Crystal; Symmetry; System; lab value; Functional; Result
Sn₂GeSi₅; #46; -; -; PET-MAD-S 1.6 (machine-learned potential); formation energy from the elements 0.13 eV/atom
MgAu8Sn2; Immm; -; -; r²SCAN; "mean atoms-in-molecules (AIM) charge on Mg 1.66 e; mean atoms-in-molecules (AIM) charge on Au -0.41 e; mean atoms-in-molecules (AIM) charge on Sn 0.80 e"
Sc₂SiTe; #166; -; -; HSE06; compression modulus 72 GPa
Rh2FeSn; I4/mmm; -; saturation moment per atom 0.925 μB (tetragonally distorted Heusler, 4.2 K); r2SCAN + SOC; "magneto-crystalline anisotropy energy density K_MCA -1.98 MJ/m³; anisotropy energy E_ani -0.74 meV per magnetic atom; magnetization due to electron spin 0.81 T"
YPTe; #62; -; -; r²SCAN; "V_zz at the P nucleus -12.1 ×10²¹ V/m²; EFG asymmetry parameter η at the P site 0.60"
C₄H₆MnO₆; #19; -; -; r2SCAN+U+rVV10; "effective hole mass parallel to b 8.0 m₀; hole effective mass along a 46 m₀"
V₃CrFe₂; #123; -; -; r²SCAN; "average Bader volume of V 11.1 Å^3; average Bader volume of Cr 13.9 Å^3; average Bader volume of Fe 14.9 Å^3"
Ca₂Cu₂Ag; #15; neutral copper vacancy defect (VCu), copper chemical potential at its upper limit; -; r²SCAN; "unrelaxed E_form 0.48 eV; change in net magnetic moment 0.0 Bohr magnetons"